Computed values

Crystal, Symmetry, Case, Method, Frequency of the lowest Γ-point optical mode (negative values denote imaginary frequencies) [cm⁻¹]
tetragonal YZr2Al, No. 123, in the unit cell of ScZr2Al, DFT-HSE06, 151.8